Computed values

hexagonal YTlSSe (P6̄m2, hexagonal), uniaxial strain ε = -2.4% along [0001]
functional: WC
calculated minimum vertical band gap: 2.008 eV